Computed values

compound	space group	method	result
monoclinic Na3AsS2Se2	#4	DFT-PBEsol	volume of the unit cell 365.6 Å³; number of atoms in the cell 16
Cu4ZnGe	P-1	PET-OMat-S (machine-learned potential)	volume of the unit cell (Z = 1) 77.82 Å³
monoclinic SrFeIr3In2Ge4	#8	DFT-r2SCAN	conventional cell volume (Z = 2) 416.7 Å³
orthorhombic CrCoIrPdPtZn3	#51	DFT-r2SCAN	cell volume V 427.2 Å³; number of formula units Z 4
AgZn2AlO4	I-42m	DFT-HSE06	cell volume V 195.7 Å³; number of formula units Z 2; volume per atom 12.23 Å³
orthorhombic CuGeAsTe	#31	r²SCAN+rVV10	unit-cell volume (8 atoms) 192.0 Å³; volume per atom 24.00 Å³
trigonal Ga5Al3N3SbAs4	#156	DFT (LDA)	unit cell volume 290.4 Å³; number of formula units Z 1
tetragonal Sc2ZrZn	#99	DFT-r2SCAN	cell volume (4 atoms) 86.62 Å³
orthorhombic Ti2Ni2SnSi	#31	DFT-PBEsol	volume of the unit cell 174.3 Å³; number of atoms in the cell 12
monoclinic Mg2Nb2O7	#12	HISS+SOC	volume of the unit cell 293.6 Å³; number of atoms in the cell 22
rhombohedral AlTi(BO3)2	#148	r²SCAN+U	unit cell volume (hexagonal axes, 30 atoms) 260.4 Å³
monoclinic La2Ac2N2Te3	#12	r²SCANh	cell volume V (Z = 2) 550.1 Å³; volume per atom 30.56 Å³
tetragonal FrTl2Cl3	#139	DFT-PBEsol	volume of the unit cell (12 atoms) 431.6 Å³; volume per atom 35.96 Å³
monoclinic Fe3Ti3O10	#8	r²SCAN+U	volume of the unit cell 369.6 Å³; number of atoms in the cell 32
RuIr2NiAl4	Pmmm	DFT-PBEsol	unit cell volume 103.4 Å³; number of formula units Z 1
triclinic CaAg4F7	#2	DFT-r2SCAN	volume of the conventional unit cell 185.4 Å³; number of formula units Z 1
WRhPt	I4mm	PET-OMAD-S (machine-learned potential)	unit cell volume (6 atoms) 88.05 Å³; volume per atom 14.67 Å³
rhombohedral NaLiTa2O6	#155	SevenNet-l3i5 (machine-learned potential)	cell volume (hexagonal axes) 348.8 Å³; number of formula units Z 3
orthorhombic Ca2La3Ge5	#63	DFT-r2SCAN	cell volume V 1046 Å³; number of formula units Z 4
Ho2MgSn2	P4/mbm	r²SCAN+rVV10	unit-cell volume (Z = 2) 255.6 Å³; volume per atom 25.56 Å³
orthorhombic SnSi3Ge4	#38	DFT-PBE	unit cell volume 305.0 Å³; number of formula units Z 2
orthorhombic WCr2B3	#38	DFT-PBEsol	cell volume 214.3 Å³; number of atoms in the cell 24
monoclinic Cu2HfSe3	#11	MACE-MPA-0+D3(BJ) (machine-learned potential)	conventional cell volume 245.6 Å³; number of atoms in the cell 12
CsPrCdSe3	Cmcm	MACE-MPA-0 (machine-learned potential)	volume of the conventional unit cell 829.6 Å³; number of atoms in the cell 24
CaHgI2	R-3m	DFT-r2SCAN	cell volume V (hexagonal axes, Z = 3) 520.8 Å³
hexagonal Nb3ZrSi2Sn2	#187	PET-OMat-S (machine-learned potential)	unit cell volume 321.3 Å³; number of atoms in the cell 16
orthorhombic UO2Cl	#63	r²SCAN+rVV10	unit cell volume 305.6 Å³; number of formula units Z 4
HfSn2	P6222	DFT-PBEsol	unit cell volume (9 atoms) 196.2 Å³
cubic InAlO3	#221	LAK	cell volume V 50.14 Å³; number of atoms in the cell 5
trigonal In5GaSe3S3	#156	HSE06+D3(BJ)	conventional cell volume 311.1 Å³; number of atoms in the cell 12
tetragonal ZnBiAs	#92	DFT-r2SCAN	cell volume (Z = 8) 698.6 Å³; volume per atom 29.11 Å³
hexagonal SrNiO3	#194	DFT-HSE06	cell volume 118.9 Å³; number of atoms in the cell 10